crystal, symmetry, system, functional, remark, result
Rb5YbO4, Pmmn, -, r2SCAN meta-GGA, -, net magnetic moment μ 0.00 Bohr magnetons per atom
Sc4Zn3Sn, R-3m, -, r2SCAN meta-GGA, -, "ħω_p 2.57 eV; vF,rms 2.65 ×10⁵ m/s; electrical resistivity times electron MFP 22.6 ×10⁻¹⁶ Ω m²; lowest plasma frequency ωp 2.04 eV; ωp,max 2.80 eV; ρλ along the most favorable axis 19.6 ×10⁻¹⁶ Ω m²"
Ti2W2CN, I-4m2, -, PET-OMAD-S (machine-learned potential), without LO-TO splitting, highest-frequency Γ mode without LO–TO splitting 697 cm⁻¹
(101)-oriented ZrGeO4 surface, I41/amd, "terminated by Zr over 2 O, from the bulk band edges", r2SCAN meta-GGA, -, surface ionization potential (IP) 6.69 eV
Sc2Pd4GaAl, P-3m1, -, r2SCAN meta-GGA, -, ρ × λ (worst axis) 17.1 ×10⁻¹⁶ Ω m²
BiCuSnS4, Imma, -, r2SCAN meta-GGA, -, mean on-site interatomic force constant (IFC) for Bi 121 N/m; mean on-site interatomic force constant (IFC) for Cu 45 N/m; mean on-site interatomic force constant (IFC) for Sn 129 N/m; mean on-site interatomic force constant (IFC) for S 103 N/m
Sr3ZnN2O, P4/mmm, -, HSE06 hybrid DFT, doubtful: two programs disagree under PBEsol, mean distance to the closest neighbouring atom 2.214 angstrom; unit-cell edge length c 8.962 angstrom
Sr2YbTaO6, P21/c, T/K = 600, r2SCAN meta-GGA, -, frequency ω at which the normalized cumulative κL of 100 nm grains reaches 50% 60 cm⁻¹; frequency ω at which the normalized cumulative κL of 100 nm grains reaches 90% 227 cm⁻¹